First-principles data

* Sr2Mg2P3 (space group C2/m): r2SCAN single-crystal elastic constant C11 115 GPa, single-crystal elastic constant C12 25.1 GPa, single-crystal elastic constant C13 23.4 GPa, single-crystal elastic constant C22 113 GPa, single-crystal elastic constant C23 32.1 GPa, single-crystal elastic constant C33 106 GPa
* 6H-perovskite Ba3MgSb2O9, N replacing O, site 6h at 0.52 0.04 0.25, in the growth that favours it most: r2SCAN with HSE06 band edges defect formation energy ΔH_D,q (q = +1, E_F = E_V) 2.43 eV, defect formation energy ΔH_D,q (q = 0, E_F = E_V) 3.06 eV, defect formation energy ΔH_D,q (q = -1, E_F = E_V) 5.18 eV
* MnAu2 (space group I4/mmm), on the lattice of TiAu2: HSE06 (remark: without LO-TO splitting) highest Γ-point phonon frequency 178 cm-1
* WRu3 (space group I4/mmm): r2SCAN (remark: metallic, and in good metals electrons carry most of the heat) Wiedemann–Franz estimate of κ_e at T = 300 K 51 W m⁻¹ K⁻¹, Pugh ratio (K/G) 1.82, P-wave velocity V_P 6.33 km s⁻¹, transverse wave speed c_T 3.56 km s⁻¹, v_m 3.96 km s⁻¹, Debye temperature (Θ_D) 488 K, minimum lattice thermal conductivity κ_min 1.3 W m⁻¹ K⁻¹
* Sr2Ag4SnBi3 (space group P-4m2): r2SCAN+rVV10 Sr 4d partial density of states at the Fermi level per eV per Sr atom 0.21, Ag 4d partial density of states at the Fermi level per eV per Ag atom 0.071, Sn 5s partial density of states at the Fermi level per eV per Sn atom 0.080, Sn 5p partial density of states at the Fermi level per eV per Sn atom 0.43, Bi 6s partial density of states at the Fermi level per eV per Bi atom 0.017, Bi 6p partial density of states at the Fermi level per eV per Bi atom 0.46
* ZnMnAl4Se8 (space group P-4), at 600 K: r2SCAN+rVV10 phonon thermal conductivity in the a direction inside one 100 nm grain 2.0 W m⁻¹ K⁻¹, κ_L along b in a single 100 nm grain 2.0 W m⁻¹ K⁻¹, κ_L along c in a single 100 nm grain 2.2 W m⁻¹ K⁻¹
* HfSc2B6 (space group P6/mmm): MACE-MPA-0 (machine-learned potential) lowest zone-center optical phonon frequency (negative if imaginary) 188.7 cm-1
* Ni (001)–Ti-ended Ti2AlN (0001) interface: r2SCAN+rVV10 (remark: this method failed its lab check) work of separation 5.88 J m-2, min(W_sep, 2γ_metal) 5.83 J m-2
* GeTe (space group Pmmn): r2SCAN+rVV10 shifted to the HSE06 gap long-wavelength refractive index 7.16, ε_∞ 51.2, n at 589 nm 4.43, long-wavelength Δn 2.020, birefringence at a wavelength of 589 nm 3.127, direct absorption edge (α = 1 μm⁻¹) 0.58 eV [experiment: GeTe (R3m): refractive index = 6, electronic permittivity = 36 (295 K)]
* YAl3O6 (space group C2/c): r2SCAN ΔE_f -3.45 eV atom⁻¹
* Ba2Zn2Bi2O (space group P63/mmc), at 300 K: r2SCAN+rVV10 frequency ω at which the normalized cumulative κ_L of 100 nm grains reaches 50% 51 cm-1, frequency ω at which the normalized cumulative κ_L of 100 nm grains reaches 90% 90 cm-1
* SrBi2Ta2O9 (space group Aea2), (010) surface, ending in SrO over 2 O, from the bulk band edges: r2SCAN surface ionization potential 3.87 eV
* Ag2HgBr2I2 (space group P1), +1.5% biaxial strain in the (010) plane, other dimensions held: LAK calculated lowest direct band-gap energy E_dir 1.668 eV
* TiSeS4 (space group P2/m): r2SCAN (remark: doubtful: it includes the strain energy of another functional's geometry) ΔE_f -0.57 eV atom⁻¹
* InGaP2 (space group Cmmm): PBEsol DOS near E_F (about ±0.2 eV) 0.376 states/eV per atom
* CoTaO3 (space group R-3), on the lattice of CoVO3: r2SCAN calculated bandgap 0.20 eV